Within r2SCAN meta-GGA, tetragonal Fe5Pd [P4/mmm] is found to have a crystal density of 8.62 g/cc, a formation energy with respect to competing phases of 4 meV per atom, an E_coh of 4.61 eV/atom and a density of states at the Fermi level of 0.69 per eV per atom. YPtSb [F-43m] was studied in r2SCAN meta-GGA, where its crystal density equals 9.44 g/cc, its formation energy with respect to competing phases equals -173 meV per atom and its E_coh equals 5.47 eV/atom. Within r2SCAN meta-GGA, monoclinic KNp3O9 [Pm] is found to have a crystal density of 6.42 g/cc. Within a learned potential, melt-quenched amorphous Si0.9Al0.1Ox is found to have a density (d) of 2.205 g/cc, a number density of 66.198 atoms/nm³ and an average coordination number of the cations of 3.997. triclinic Pt3Ga [P1] (no spin) was studied in r2SCAN meta-GGA, where its crystal density equals 17.86 g/cc, its E_coh equals 5.33 eV/atom and its density of states at the Fermi level equals 0.546 per eV per atom. Within r2SCAN meta-GGA, trigonal InAl5As6 [P3m1] is found to have a crystal density of 4.073 g/cc, an average nearest-neighbor distance of 2.474 Å, a lattice parameter a of 4.053 Å, a c-axis length of 20.04 Å and a mean first-shell distance ⟨R⟩ for the As site of 2.484 Å. Within r2SCAN+rVV10, melt-quenched amorphous Al0.38Nb0.11Te0.51Ox (remark: a learned potential made the glass) is found to have a volumetric mass density of 4.69 g/cc. triclinic ordered CuAlTe0.5Se0.5S [P1] was studied in r2SCAN meta-GGA, where its crystal density equals 4.422 g/cc, its average nearest-neighbor distance equals 2.354 Å, its lattice parameter a equals 5.560 Å, its length of lattice vector b equals 5.567 Å, its c-axis length equals 10.96 Å and its mean nearest-neighbour (NN) distance of selenium for a coordination number of 4 equals 2.417 Å. tetragonal Li6PbBi [P4/mmm] was studied in r2SCAN+rVV10, where its crystal density equals 5.16 g/cc, its formation energy with respect to competing phases equals 11 meV per atom, its E_coh equals 2.41 eV/atom and its density of states at the Fermi level equals 0.20 per eV per atom. Within r2SCAN meta-GGA, orthorhombic Na4WSe4S [P2_12_12_1] is found to have a crystal density of 3.80 g/cc, a formation energy with respect to competing phases of 47 meV per atom and an E_coh of 3.49 eV/atom. Within r2SCAN meta-GGA, monoclinic Ba5YO6 [C2/m] is found to have a crystal density of 6.16 g/cc, a formation energy with respect to competing phases of 33 meV per atom, an E_coh of 5.47 eV/atom and a density of states at the Fermi level of 0.16 per eV per atom. Within r2SCAN meta-GGA, orthorhombic PdGe2 [Pnnm] is found to have a crystal density of 7.92 g/cc, a formation energy with respect to competing phases of 103 meV per atom, an E_coh of 4.13 eV/atom and a density of states at the Fermi level of 0.34 per eV per atom. triclinic SrPbSb2O8 [P-1] was studied in r2SCAN meta-GGA, where its crystal density equals 6.88 g/cc, its formation energy with respect to competing phases equals 116 meV per atom and its E_coh equals 4.39 eV/atom. Within r2SCAN+rVV10, melt-quenched amorphous Al0.64Ti0.2Si0.16Ox (remark: a learned potential made the glass) is found to have a mass per unit volume of 3.234 g/cc, a Young's modulus E of 142.503 GPa, an average coordination number of the cations of 4.742, an average bond length of 1.823 Å and a formation energy per atom (E_form) of -3.174 eV/atom. Within r2SCAN meta-GGA, orthorhombic Fe2Ir [Cmcm] is found to have a crystal density of 12.90 g/cc, a formation energy with respect to competing phases of 20 meV per atom, an E_coh of 5.64 eV/atom and a density of states at the Fermi level of 0.41 per eV per atom. Within a learned potential, melt-quenched amorphous Se0.68Ge0.24Sb0.08 is found to have a density (d) of 4.176 g/cc and a number density of 31.095 atoms/nm³. rhombohedral Cu3InO6 [R-3] was studied in r2SCAN meta-GGA, where its crystal density equals 6.01 g/cc, its formation energy with respect to competing phases equals 238 meV per atom, its E_coh equals 3.81 eV/atom and its density of states at the Fermi level equals 0.19 per eV per atom. rhombohedral Y3GaO6 [R-3] was studied in r2SCAN+rVV10, where its crystal density equals 5.38 g/cc, its formation energy with respect to competing phases equals 48 meV per atom and its E_coh equals 6.78 eV/atom. monoclinic YRuF6 [C2/m] was studied in r2SCAN meta-GGA, where its crystal density equals 3.78 g/cc. triclinic Tl5VO5 [P1] (no spin) was studied in r2SCAN+rVV10, where its crystal density equals 8.70 g/cc and its E_coh equals 4.19 eV/atom. Within r2SCAN meta-GGA, Mg3Zr5 [Pmm2] is found to have a crystal density of 4.78 g/cc, a formation energy with respect to competing phases of 54 meV per atom, an E_coh of 4.16 eV/atom and a density of states at the Fermi level of 0.77 per eV per atom. monoclinic La2OTe2 [P2_1/c] was studied in r2SCAN meta-GGA, where its crystal density equals 6.20 g/cc, its formation energy with respect to competing phases equals 113 meV per atom and its E_coh equals 5.53 eV/atom. tetragonal Ti2SnO6 [I4_1/amd] was studied in r2SCAN+U, where its crystal density equals 4.68 g/cc and its formation energy with respect to competing phases equals 53 meV per atom. Within r2SCAN+rVV10, tetragonal CdBe4Te5 [I-4] is found to have a crystal density of 5.32 g/cc, a formation energy with respect to competing phases of 23 meV per atom and an E_coh of 3.38 eV/atom. tetragonal Ta4W [I4/m] was studied in r2SCAN+rVV10, where its crystal density equals 17.30 g/cc, its formation energy with respect to competing phases equals 0 meV per atom, its E_coh equals 8.40 eV/atom and its density of states at the Fermi level equals 0.98 per eV per atom. Within r2SCAN meta-GGA, WCu5 [R32] is found to have a crystal density of 11.23 g/cc, an average nearest-neighbor distance of 2.557 Å, a lattice parameter a of 4.470 Å, a c-axis length of 12.86 Å and an average distance from the Cu site to its 12 nearest neighbors of 2.595 Å. melt-quenched amorphous Hf0.51Al0.34Si0.15Ox was studied in r2SCAN+rVV10 (remark: a learned potential made the glass), where its volumetric mass density equals 6.60 g/cc. Within r2SCAN meta-GGA, monoclinic Gd7BiNb8O32 [C2] is found to have a crystal density of 6.95 g/cc, a formation energy with respect to competing phases of 3 meV per atom and an E_coh of 6.87 eV/atom. Li3Ti3Ta5Co8Si8 [Amm2] was studied in r2SCAN meta-GGA, where its crystal density equals 8.19 g/cc, its formation energy with respect to competing phases equals 46 meV per atom and its E_coh equals 5.54 eV/atom. Within r2SCAN+rVV10, melt-quenched amorphous Sb0.36Se0.33Ge0.31 (remark: a learned potential made the glass) is found to have a mass per unit volume of 5.348 g/cc, a Young's modulus E of 31.739 GPa, a mean coordination of 3.077, an average bond length of 2.628 Å and a formation energy per atom (E_form) of -0.022 eV/atom. monoclinic BaGeS2 [P2_1/c] was studied in r2SCAN+rVV10, where its crystal density equals 4.25 g/cc. Within r2SCAN+rVV10, trigonal Mg3Ge2O5(OH)4 [P31m] is found to have a crystal density of 3.26 g/cc, a formation energy with respect to competing phases of -3 meV per atom and an E_coh of 4.75 eV/atom.